Crystal  Space group  Method  Result
Ga2SbS4  P4/nnc  r2SCAN  volume 24.2 Å³/atom
Ta5Si3(110) on Cs2S3(110)  -  r2SCAN+rVV10  shortest distance across 2.40 Å; interface dipole 1.21 eV